Computed values

r2SCAN+rVV10 run on amorphous Ge40Sb23Te37 (remark: a learned potential made the glass) finished: vibrational entropy (300 K) = 5.40 k_B per atom, ZPE = 21.7 meV atom⁻¹
r2SCAN+rVV10 run on amorphous Zn0.61Sn0.39O1.39 (remark: a learned potential made the glass) finished: vibrational entropy (300 K) = 2.62 k_B per atom, ZPE = 62.6 meV atom⁻¹
r2SCAN+rVV10 run on amorphous Ge20Te45S35 (remark: a learned potential made the glass; the alloy has partly unmixed) finished: vibrational entropy (300 K) = 4.86 k_B per atom, ZPE = 30.4 meV atom⁻¹
r2SCAN+rVV10 run on amorphous Te0.3333O0.6667 (remark: a learned potential made the glass) finished: vibrational entropy (300 K) = 2.95 k_B per atom, ZPE = 60.4 meV atom⁻¹
r2SCAN+rVV10 run on amorphous Al0.55Si0.45OxNy (N/(N+O) = 0.3) (remark: a learned potential made the glass) finished: vibrational entropy (300 K) = 1.49 k_B per atom, ZPE = 99.5 meV atom⁻¹
r2SCAN+rVV10 run on amorphous In2O3-HfO2-SnO2 (43.5 mol% HfO2 and 11.6 mol% SnO2, balance In2O3) (remark: a learned potential made the glass) finished: vibrational entropy (300 K) = 2.62 k_B per atom, ZPE = 62.6 meV atom⁻¹
r2SCAN+rVV10 run on amorphous Ge34Sb13Se30Te23 (remark: a learned potential made the glass) finished: vibrational entropy (300 K) = 5.28 k_B per atom, ZPE = 23.0 meV atom⁻¹
r2SCAN+rVV10 run on amorphous Si0.7Sr0.3OxNy (N/(N+O) = 0.67) (remark: a learned potential made the glass) finished: vibrational entropy (300 K) = 1.88 k_B per atom, ZPE = 93.8 meV atom⁻¹
r2SCAN+rVV10 run on amorphous Ga31In29Sn21Zn19 oxide (remark: a learned potential made the glass) finished: vibrational entropy (300 K) = 2.53 k_B per atom, ZPE = 65.2 meV atom⁻¹
r2SCAN+rVV10 run on amorphous Si0.57H0.3N0.13 (2.088 g/cm3) (remark: a learned potential made the glass) finished: vibrational entropy (300 K) = 1.72 k_B per atom, ZPE = 120 meV atom⁻¹
r2SCAN+rVV10 run on amorphous B0.37H0.32C0.31 (2.208 g/cm3) (remark: a learned potential made the glass; the glass is under strong stress) finished: vibrational entropy (300 K) = 0.631 k_B per atom, ZPE = 193 meV atom⁻¹
r2SCAN+rVV10 run on amorphous Ta2O5-SiO2-TiO2 (35 mol% SiO2 and 19 mol% TiO2, balance Ta2O5) (remark: a learned potential made the glass) finished: vibrational entropy (300 K) = 2.24 k_B per atom, ZPE = 79.4 meV atom⁻¹
r2SCAN+rVV10 run on amorphous Ge38S38Te24 (remark: a learned potential made the glass) finished: vibrational entropy (300 K) = 4.43 k_B per atom, ZPE = 32.9 meV atom⁻¹
r²SCAN run on B11Co16Fe73 glass (remark: a learned potential made the glass) finished: vibrational entropy (300 K) = 3.24 k_B per atom, ZPE = 43.5 meV atom⁻¹
r2SCAN+rVV10 run on amorphous Ge17Se55Te28 (remark: a learned potential made the glass) finished: vibrational entropy (300 K) = 5.29 k_B per atom, ZPE = 24.3 meV atom⁻¹
r²SCAN run on B20Fe67Hf13 glass (remark: a learned potential made the glass) finished: vibrational entropy (300 K) = 3.21 k_B per atom, ZPE = 46.8 meV atom⁻¹
r2SCAN+rVV10 run on amorphous TiO2-HfO2-La2O3 (33.3 mol% HfO2 and 11.1 mol% La2O3, balance TiO2) (remark: a learned potential made the glass) finished: vibrational entropy (300 K) = 2.35 k_B per atom, ZPE = 68.8 meV atom⁻¹
r2SCAN+rVV10 run on amorphous Hf0.82Sc0.18O1.91 (remark: a learned potential made the glass) finished: vibrational entropy (300 K) = 2.42 k_B per atom, ZPE = 67.4 meV atom⁻¹
r2SCAN+rVV10 run on amorphous Ti0.85La0.1Zr0.05O1.95 (remark: a learned potential made the glass) finished: vibrational entropy (300 K) = 2.13 k_B per atom, ZPE = 72.9 meV atom⁻¹
r2SCAN+rVV10 run on amorphous In46Ga27Zn27 oxide (remark: a learned potential made the glass) finished: vibrational entropy (300 K) = 2.65 k_B per atom, ZPE = 62.2 meV atom⁻¹
r2SCAN+rVV10 run on amorphous B2O3-Al2O3-MgO-SiO2 (28.6 mol% MgO, 14.3 mol% Al2O3 and 12.7 mol% SiO2, balance B2O3) (remark: a learned potential made the glass) finished: vibrational entropy (300 K) = 1.59 k_B per atom, ZPE = 112 meV atom⁻¹
r2SCAN+rVV10 run on amorphous Sb29Ge21In10Se40 (remark: a learned potential made the glass) finished: vibrational entropy (300 K) = 5.21 k_B per atom, ZPE = 23.1 meV atom⁻¹
r²SCAN run on amorphous Fe64Hf19B17 (remark: a learned potential made the glass) finished: vibrational entropy (300 K) = 3.42 k_B per atom, ZPE = 43.2 meV atom⁻¹
r2SCAN+rVV10 run on amorphous La2O3-MgO (40 mol% MgO, balance La2O3) (remark: a learned potential made the glass) finished: vibrational entropy (300 K) = 3.01 k_B per atom, ZPE = 52.0 meV atom⁻¹